Simulation summary

GGA-PBEsol predicts that Li2BaCaH6 [P4/mmm] has a magnetic moment per formula unit of 0.00 μB. r2SCAN meta-GGA gives Sc2Zr11Al3 [I4/mmm] a magnetic moment per formula unit of 0.00 μB. GGA-PBEsol gives L12 Ni3Ga a magnetic moment per formula unit of 0.69 μB. DFT-LDA predicts that Y3MnAl3Si2 [P-62m] (remark: not the ground state) has a magnetic moment per formula unit of 1.62 μB. r2SCAN meta-GGA predicts that TiNi4Pt5 [P4/mmm] (remark: doubtful; another spin order may be lower) has a magnetic moment per formula unit of 5.12 μB. GGA-PBE predicts that orthorhombic SrNbO3 has a magnetic moment per formula unit of 0.00 μB. r2SCAN+rVV10 predicts that K2Ti(BO3)2 [P-3m1] has a magnetic moment per formula unit of 0.00 μB. r2SCAN meta-GGA predicts that Fe3Ga [Immm] has a magnetic moment per formula unit of 7.64 μB. r2SCAN+U predicts that Li5Mn6O12 [P1] has a magnetic moment per formula unit of 0.00 μB. r2SCAN+rVV10 gives PtNiF2 [R-3m] a magnetic moment per formula unit of 2.48 μB. HSEsol gives ZnSc2O4 [Fd-3m] a magnetic moment per formula unit of 0.00 μB. HSE06 hybrid DFT predicts that V2SSeTe2 [P3m1] (remark: another spin order may be lower) has a magnetic moment per formula unit of 2.62 μB.